* sodium mercury gold selenide NaHgAuSe₂ (Pccm): r2SCAN+rVV10 Na-site Vzz -0.27 ×10²¹ V/m², EFG asymmetry parameter η at the Na site 0.93, absolute value of the nuclear quadrupole coupling constant of sodium 0.667 MHz, Na NQR frequency ν_NQR (highest line) 0.378 MHz, Se-site Vzz -7.77 ×10²¹ V/m², EFG asymmetry parameter η at the Se site 0.89
* YWB4 (Pbam), at 600 K: DFT (r2SCAN) cubic-to-harmonic force ratio in percent at classical thermal displacements 16, Γ_4ph as a percentage of Γ_total for heat-carrying phonons 3, percentage contribution of tunneling to thermal conductivity 2